r²SCAN run on Mg₃Pt (space group P6₃/mmc, hexagonal) finished: unit-cell volume = 151.8 Å³, number of formula units Z = 2, volume per atom = 18.97 Å³
r2SCAN+rVV10 run on Rb₂LiCl₃ (space group Cmcm, orthorhombic) finished: unit-cell volume = 654.7 Å³, number of formula units Z = 4, volume per atom = 27.28 Å³
r²SCAN run on Ho₂CuGe₄O₁₂ (space group P1̄, triclinic) finished: unit cell volume (19 atoms) = 248.3 Å³, volume per atom = 13.07 Å³
r²SCAN run on CsAgAu₂Te₂ (space group C2/m, monoclinic) finished: cell volume (12 atoms) = 452.5 Å³
r2SCAN+rVV10 run on ordered K₀.₂Na₀.₈Cl (space group I4/m, tetragonal) finished: volume of the conventional unit cell (20 atoms) = 469.2 Å³
GGA-PBEsol run on MnPd3Au2Ni6 (space group Pmm2) finished: unit cell volume = 155.1 Å³, number of atoms in the cell = 12
r²SCAN run on ordered MgGe₀.₅Si₀.₅P₂ (space group I4̄, tetragonal) finished: unit cell volume (16 atoms) = 342.0 Å³, volume per atom = 21.37 Å³
MACE-MPA-0 (machine-learned potential) run on AlGe₂TaO₆ (space group P4/mmm, tetragonal) finished: unit cell volume = 119.5 Å³, number of formula units Z = 1